## TlCuPdCl6 (C2)
r²SCAN+rVV10 results
DOS effective mass m_d* of the conduction band: 3.3 m₀
conduction-band effective DOS at 300 K: 1.5e+20 cm^-3
energy separation to the next conduction band of the same spin: 0.16 eV
hole eff. mass: 2.5 m₀
hole DOS mass m_dh: 2.9 m₀
valence-band effective DOS at 300 K: 1.3e+20 cm^-3

## SnMgN (C2/m)
r²SCAN+rVV10 results
volume: 18 Å3/atom

## Ca2MgPt3Ga4 (P-4m2)
r2SCAN meta-GGA results
volume-normalised absorption cross-section of a small spherical particle in water over 400–700 nm: 30 μm²/μm³
volume-normalised absorption cross-section of a small spherical particle in water over 700–1350 nm: 4.2 μm²/μm³

## TaTe2 (tantalum(IV) telluride) (P63/mmc), layer: kind 1 of 2
r²SCAN+rVV10 results
layer exfoliation energy: 24.0 meV/Å^2
exfoliation energy: 95 meV per atom
density of states D(E_F) of the free-standing layer: 0.49 per eV per atom
work function W of the 2D sheet: 4.50 eV
net magnetisation M of the isolated layer: 0.34 μB per formula unit